We ran r2SCAN with spin–orbit coupling on hole transport in rhombohedral BiSr3NaO6 (R-3c) and found that its Seebeck coefficient α for a doping density of 1e+18/cm³ at 900 K is 846 uV/K, its Seebeck coefficient α for a doping density of 1e+19/cm³ at 900 K is 647 uV/K, its Seebeck coefficient α for a doping density of 1e+20/cm³ at 900 K is 449 uV/K and its Seebeck coefficient α for a doping density of 1e+21/cm³ at 900 K is 252 uV/K.

We ran r2SCAN with spin–orbit coupling on hole transport in triclinic Sr2BaSi3O9 (P-1) and found that its Seebeck coefficient α for a doping density of 1e+18/cm³ at 900 K is 732 uV/K, its Seebeck coefficient α for a doping density of 1e+19/cm³ at 900 K is 533 uV/K, its Seebeck coefficient α for a doping density of 1e+20/cm³ at 900 K is 334 uV/K and its Seebeck coefficient α for a doping density of 1e+21/cm³ at 900 K is 121 uV/K.

We ran r2SCAN with spin–orbit coupling on electron carriers in rhombohedral NZP (R-3c) (remark: The electrons are so heavy that they may hop rather than move in bands, which the calculation assumes) and found that its Seebeck coefficient α for a doping density of 1e+18/cm³ at 900 K is -814 uV/K, its Seebeck coefficient α for a doping density of 1e+19/cm³ at 900 K is -616 uV/K, its Seebeck coefficient α for a doping density of 1e+20/cm³ at 900 K is -417 uV/K and its Seebeck coefficient α for a doping density of 1e+21/cm³ at 900 K is -222 uV/K.

When hole transport in orthorhombic Hf2N2S (Immm) is calculated with HSE06 with spin–orbit coupling, the Seebeck coefficient α for a doping density of 1e+18/cm³ at 900 K is 622 uV/K, the Seebeck coefficient α for a doping density of 1e+19/cm³ at 900 K is 424 uV/K, the Seebeck coefficient α for a doping density of 1e+20/cm³ at 900 K is 230 uV/K and the Seebeck coefficient α for a doping density of 1e+21/cm³ at 900 K is 70 uV/K.

We ran r2SCAN with spin–orbit coupling on hole transport in ilmenite silver antimonate (R-3) (remark: The undoped crystal's own electrons and holes change the coefficient by 10 μV/K or more up to 10¹⁹ per cm³ at 600 K and up to 10²⁰ at 900 K, and the second set's often at heavier doping and lower temperature too. Those values, of which some even have their sign reversed, hang on the gap, and on giving electrons and holes the same relaxation time. r2SCAN usually makes a gap too narrow. HSE06 gives these bands a gap of 1.79 eV) and found that its Seebeck coefficient α for a doping density of 1e+18/cm³ at 900 K is -269 uV/K, its Seebeck coefficient α for a doping density of 1e+19/cm³ at 900 K is -92 uV/K, its Seebeck coefficient α for a doping density of 1e+20/cm³ at 900 K is 420 uV/K and its Seebeck coefficient α for a doping density of 1e+21/cm³ at 900 K is 252 uV/K.

When hole transport in monoclinic Al2CaSr2As4 (C2/m) is calculated with r2SCAN with spin–orbit coupling (remark: The undoped crystal's own electrons and holes change the coefficient by 10 μV/K or more up to 10¹⁸ per cm³ at 600 K and up to 10¹⁹ at 900 K, and the second set's often at heavier doping and lower temperature too. Those values, of which some even have their sign reversed, hang on the gap, and on giving electrons and holes the same relaxation time. r2SCAN usually makes a gap too narrow. HSE06 gives these bands a gap of 0.78 eV), the Seebeck coefficient α for a doping density of 1e+18/cm³ at 900 K is -68 uV/K, the Seebeck coefficient α for a doping density of 1e+19/cm³ at 900 K is 325 uV/K, the Seebeck coefficient α for a doping density of 1e+20/cm³ at 900 K is 270 uV/K and the Seebeck coefficient α for a doping density of 1e+21/cm³ at 900 K is 101 uV/K.

When electron carriers in monoclinic VNaO2F2 (P21) is calculated with HSE06 with spin–orbit coupling, the Seebeck coefficient α for a doping density of 1e+18/cm³ at 900 K is -829 uV/K, the Seebeck coefficient α for a doping density of 1e+19/cm³ at 900 K is -631 uV/K, the Seebeck coefficient α for a doping density of 1e+20/cm³ at 900 K is -432 uV/K and the Seebeck coefficient α for a doping density of 1e+21/cm³ at 900 K is -230 uV/K.

When hole transport in triclinic Sr3Te4O11 (P-1) is calculated with HSE06 with spin–orbit coupling, the Seebeck coefficient α for a doping density of 1e+18/cm³ at 900 K is 767 uV/K, the Seebeck coefficient α for a doping density of 1e+19/cm³ at 900 K is 568 uV/K, the Seebeck coefficient α for a doping density of 1e+20/cm³ at 900 K is 369 uV/K and the Seebeck coefficient α for a doping density of 1e+21/cm³ at 900 K is 163 uV/K.

When electron carriers in tetragonal Y3Si6N11 (P4bm) is calculated with HSE06 with spin–orbit coupling, the Seebeck coefficient α for a doping density of 1e+18/cm³ at 900 K is -754 uV/K, the Seebeck coefficient α for a doping density of 1e+19/cm³ at 900 K is -556 uV/K, the Seebeck coefficient α for a doping density of 1e+20/cm³ at 900 K is -357 uV/K and the Seebeck coefficient α for a doping density of 1e+21/cm³ at 900 K is -157 uV/K.

We ran r2SCAN with spin–orbit coupling on holes in CaMgIn4S8 (R3m) (remark: The undoped crystal's own electrons and holes change the coefficient by 10 μV/K or more up to 10¹⁸ per cm³ at 900 K, and the second set's often at heavier doping and lower temperature too. Those values hang on the gap, and on giving electrons and holes the same relaxation time. r2SCAN usually makes a gap too narrow. HSE06 gives these bands a gap of 1.52 eV) and found that its Seebeck coefficient α for a doping density of 1e+18/cm³ at 900 K is 516 uV/K, its Seebeck coefficient α for a doping density of 1e+19/cm³ at 900 K is 647 uV/K, its Seebeck coefficient α for a doping density of 1e+20/cm³ at 900 K is 453 uV/K and its Seebeck coefficient α for a doping density of 1e+21/cm³ at 900 K is 260 uV/K.

We ran HSE06 with spin–orbit coupling on electrons in Al5Sb3Te3 (Pmm2) and found that its Seebeck coefficient α for a doping density of 1e+18/cm³ at 900 K is -680 uV/K, its Seebeck coefficient α for a doping density of 1e+19/cm³ at 900 K is -483 uV/K, its Seebeck coefficient α for a doping density of 1e+20/cm³ at 900 K is -292 uV/K and its Seebeck coefficient α for a doping density of 1e+21/cm³ at 900 K is -129 uV/K.

When electron carriers in monoclinic BaTiP2O8 (C2/m) is calculated with r2SCAN with spin–orbit coupling, the Seebeck coefficient α for a doping density of 1e+18/cm³ at 900 K is -792 uV/K, the Seebeck coefficient α for a doping density of 1e+19/cm³ at 900 K is -594 uV/K, the Seebeck coefficient α for a doping density of 1e+20/cm³ at 900 K is -395 uV/K and the Seebeck coefficient α for a doping density of 1e+21/cm³ at 900 K is -193 uV/K.